K2NpSnS4 (P2/m, monoclinic) / r²SCAN+rVV10 / formation energy per atom: -1.44 eV per atom
KInS2 (C2/c, monoclinic) / RPBE / formation energy per atom: -0.93 eV per atom
TiVSi2 (Immm) / MACE-MPA-0 (machine-learned potential) / formation energy per atom: -0.41 eV per atom
Cs3MoO3H3 (R3, rhombohedral) / AM05 (remark: doubtful: it includes the strain energy of another functional's geometry) / formation energy per atom: -1.30 eV per atom
Mg3Ir2RhIn3 (P-62m) / SevenNet-0 (machine-learned potential) / formation energy per atom: -0.36 eV per atom
LiP2VS6 (P2/c, monoclinic) / MACE-MPA-0 (machine-learned potential) (remark: not the ground state; doubtful: it includes the strain energy of another functional's geometry) / formation energy per atom: -0.57 eV per atom
Cs4La3PuS8 (R-3m) / r²SCAN+rVV10 / formation energy per atom: -2.13 eV per atom
Hg5S2Se2Te (C2/m, monoclinic) / PET-MAD-S 1.6 (machine-learned potential) / formation energy per atom: -0.10 eV per atom
Ti5Ir (Cmmm, orthorhombic) / PBEsol / formation energy per atom: -0.35 eV per atom
1T-Ta2CS2 (P-3m1) / vdW-DF-cx / formation energy per atom: -1.03 eV per atom
perovskite SrIrO3 / r2SCAN / formation energy per atom: -1.79 eV per atom
Sc3Ni8Al (R3m) / r2SCAN / formation energy per atom: -0.48 eV per atom
YRhSb (P-62m, hexagonal) / r2SCAN / formation energy per atom: -1.07 eV per atom
Ti3SnO (Cmcm, orthorhombic) / r2SCAN / formation energy per atom: -1.31 eV per atom
NaCd4As3 (R-3m, rhombohedral) / r2SCAN / formation energy per atom: -0.31 eV per atom
Cs3RuCl7 (P4/mbm, tetragonal) / r²SCAN+rVV10 / formation energy per atom: -1.71 eV per atom
Ni2Te3 (R-3c, rhombohedral) / r2SCAN / formation energy per atom: -0.17 eV per atom
Bi2Pt2O7 (bismuth platinate) (Fd-3m, cubic) / r2SCAN / formation energy per atom: -0.98 eV per atom
Zr4AgAl3 (Pmmm, orthorhombic) / HSE06 / formation energy per atom: -0.35 eV per atom
LiCu3ZrS4 (P-43m, cubic) / r2SCAN / formation energy per atom: -0.94 eV per atom
Mn3Ni9Ga3Al (Pm-3m, cubic) / r2SCAN / formation energy per atom: -0.37 eV per atom
Ca4Ta6O19 (I23, cubic) / r2SCAN / formation energy per atom: -3.19 eV per atom
LiSr4B3N6 (Im-3m, cubic) / r2SCAN / formation energy per atom: -1.32 eV per atom
Sc2BiTe (P63/mmc, hexagonal) / r2SCAN / formation energy per atom: -1.10 eV per atom